{"formula": "AlGaO3", "sg": "Pm", "xc": "MACE-MPA-0+D3(BJ) (machine-learned potential)", "unit cell volume [Å³]": 97.54, "number of atoms in the cell": 10, "volume per atom [Å³]": 9.754}
{"formula": "In₂AlNAs₂", "sg": "P3̄m1", "xc": "PBEsol", "volume of the unit cell (6 atoms) [Å³]": 106.1}
{"formula": "ReMn₃B₄", "sg": "Pm", "xc": "r2SCAN", "unit cell volume [Å³]": 71.68, "number of atoms in the cell": 8}
{"formula": "bcc Ta", "xc": "LAK", "unit cell volume [Å³]": 37.99, "number of atoms in the cell": 2}
{"formula": "rock-salt CdTe", "xc": "CHGNet 0.3.0 (machine-learned potential)", "unit cell volume (8 atoms) [Å³]": 231.4}
{"formula": "ScAlN₂", "sg": "P3m1", "xc": "LDA", "volume of the unit cell [Å³]": 47.52, "number of atoms in the cell": 4}
{"formula": "CrTa₁₇N₉", "sg": "Cm", "xc": "r2SCAN", "unit cell volume [Å³]": 712.8, "number of formula units Z": 2}
{"formula": "Ba₈SrAu₄TaO₁₆", "sg": "P1", "xc": "r2SCAN", "unit-cell volume [Å³]": 549.9, "number of atoms in the cell": 30}
{"formula": "B-Nb₂O₅", "xc": "MACE-MPA-0 (machine-learned potential)", "unit-cell volume (Z = 4) [Å³]": 359.7, "volume per atom [Å³]": 12.85}
{"formula": "monoclinic Ga₂S₃", "sg": "Cc", "xc": "optB88-vdW", "cell volume (Z = 4) [Å³]": 441.2}
{"formula": "RhCuAl4", "sg": "I422", "xc": "PBEsol", "unit cell volume (12 atoms) [Å³]": 179.6, "volume per atom [Å³]": 14.96}
{"formula": "In4AlAs3Sb2", "sg": "Cm", "xc": "PET-OMat-S (machine-learned potential)", "unit cell volume [Å³]": 616.7, "number of formula units Z": 2, "volume per atom [Å³]": 30.83}